Hf5Zr3C2N6 [Pm]; GGA-PBEsol; volume of the unit cell: 187.9 Å³; number of formula units Z: 1
MgHg2MnTe4 [P-4m2]; HSE06; volume of the unit cell (8 atoms): 273.9 Å³
SrPoSe$_3$ [Pnma, orthorhombic]; vdW-DF-cx; volume of the unit cell: 584.2 Å³; number of atoms in the cell: 20
Pb2Cd2S3Te [Pm]; optB88-vdW; volume of the unit cell (8 atoms): 243.0 Å³
Li$_2$CuAsS$_4$ [I$\bar{4}$2m, tetragonal]; HISS; volume of the unit cell: 307.4 Å³; number of atoms in the cell: 16; volume per atom: 19.21 Å³
FeAlSi$_2$ [Cmcm, orthorhombic]; r²SCAN; volume of the unit cell (16 atoms): 205.0 Å³
Ni$_2$SnAs [P$\bar{6}$m2, hexagonal]; r²SCAN; volume of the unit cell (4 atoms): 61.92 Å³
Ba$_2$Mn$_2$P$_2$N [C2/m, monoclinic]; r²SCAN; volume of the unit cell (14 atoms): 298.6 Å³
Sc5HfIn6 [Immm]; r²SCAN; volume of the unit cell (24 atoms): 530.4 Å³
Nb$_8$Ni$_2$SiSb [P422, tetragonal]; PET-OMat-S (machine-learned potential); volume of the unit cell: 205.5 Å³; number of formula units Z: 1
Rb$_2$MgZnH$_6$ [Fm$\bar{3}$m, cubic]; PET-OMat-S (machine-learned potential); volume of the unit cell: 530.0 Å³; number of atoms in the cell: 40; volume per atom: 13.25 Å³
Sr$_2$MgAlIn$_2$ [P1, triclinic]; vdW-DF3-opt2; volume of the unit cell: 169.8 Å³; number of atoms in the cell: 6
BaSrTi$_2$O$_6$ (BST50) [R3m, rhombohedral]; GGA-PBEsol; volume of the unit cell (hexagonal axes, 30 atoms): 369.1 Å³
GeSi$_2$ [I$\bar{4}$m2, tetragonal]; PET-OMAD-S (machine-learned potential); volume of the unit cell: 249.5 Å³; number of atoms in the cell: 12; volume per atom: 20.79 Å³
MgP [P4$_2$/mnm, tetragonal]; r²SCAN; volume of the unit cell (8 atoms): 180.5 Å³
SnGe [F-43m]; GGA-PBEsol; volume of the unit cell: 228.0 Å³; number of atoms in the cell: 8